Calculated properties

crystal  symmetry  method  remark  result
GeW6  C2/m, #12  r2SCAN meta-GGA  -  magnetic moment per formula unit 0.00 μB
copper aluminum disulfide (CuAlS2)  P-42c, #112  r2SCAN meta-GGA  -  total magnetic moment per formula unit 0.00 Bohr magnetons
Sr3Ni2O6  I4/mmm  r2SCAN meta-GGA  -  total spin moment 0.00 μB per formula unit
TiZr2MoN4  P3m1  DFT (PBEsol)  -  M_tot 0.26 μB per formula unit
Cr2MnSe4  C2/m, #12  r2SCAN meta-GGA  -  net moment 0.00 μB/formula unit
ClCr2S2  Pnma, #62  r2SCAN meta-GGA  -  net magnetic moment 7.0 μB/formula unit
cuprous ferrite (CuFeO2)  Amm2, #38  r2SCAN+U  -  total magnetic moment 0.00 μB per formula unit
CoMn5Sn6  Immm, #71  BEEF-vdW  another spin order may be lower  magnetic moment 11.31 μB per formula unit
Li2SnF6  Fddd  r2SCAN meta-GGA  -  net magnetic moment 0.00 μB/formula unit
Br5Rb2V  I4mm, #107  rSCAN  another spin order may be lower  net magnetic moment 2.0 μB per formula unit
Cu2H  P-3m1, #164  r2SCAN+rVV10  -  magnetic moment 0.00 μB/formula unit
N4Ti3V  Pm-3m, #221  r2SCAN meta-GGA  -  total spin moment per formula unit 0.00 μB